First-principles data

formula & space group & functional & remark & result \\
\hline
Rb2TlSn3I9 & P4/mmm & optB86b-vdW & - & magnetic moment per formula unit 0.00 μB \\
SbB$_{3}$O$_{6}$ & Cmc2$_{1}$ & r2SCAN & - & total spin moment 0.00 μB/formula unit \\
NdMoO$_{4}$Br & P-1 & HSE06 & 4f moments left out & magnetic moment 0.00 μB/formula unit \\
AgTiTe2 & P-3m1 & r2SCAN & the magnetic order is undecided & magnetic moment 1.0 μB/formula unit \\